orthorhombic MgHg<sub>2</sub>S<sub>3</sub> (Cmc2<sub>1</sub>, No. 36) by r2SCAN with spin–orbit coupling (remark: The undoped crystal's own electrons and holes change the coefficient by 10 μV/K or more up to 10¹⁸ per cm³ at 900 K, and the second set's often at heavier doping and lower temperature too. Those values hang on the gap, and on giving electrons and holes the same relaxation time. r2SCAN usually makes a gap too narrow. HSE06 gives these bands a gap of 1.74 eV) → intrinsic Seebeck coefficient along the a axis at 600 K -742 uV/K, intrinsic Seebeck coefficient along the a axis at 900 K -498 uV/K, undoped b-axis Seebeck coefficient at 600 K -732 uV/K, undoped b-axis Seebeck coefficient at 900 K -481 uV/K, undoped thermopower at 600 K with ∇T along c -798 uV/K, undoped thermopower at 900 K with ∇T along c -505 uV/K
MgHf3Pt2 (Pmc21) by r2SCAN → ρλ along the worst axis 39.6 ×10⁻¹⁶ Ω m²
BaAg<sub>5</sub>(0001)/AlAsO<sub>4</sub>(0001) stack by r2SCAN+rVV10 (remark: this method failed a lab check: work of separation) → work of separation 1.36 J/m2
triclinic V<sub>7</sub>S<sub>8</sub> (P-1, No. 2) by HSE06 → computed energy band gap 0.7 eV
B6C (R-3m) by r2SCAN → density of states at the Fermi level 0.084 per eV per atom
Zr<sub>3</sub>Si<sub>2</sub> in contact with Ge(110) by r2SCAN → γ<sub>int</sub> 0.63 J/m2
monoclinic HfTa<sub>3</sub>N<sub>6</sub> (P2<sub>1</sub>/m, No. 11) by HSE06 → bandgap calculated with spin–orbit coupling (SOC) 0.00 eV
monoclinic zinc succinate (ZnH<sub>4</sub>C<sub>4</sub>O<sub>4</sub>) (C2/c, No. 15) by r2SCAN → bulk elastic modulus 15 GPa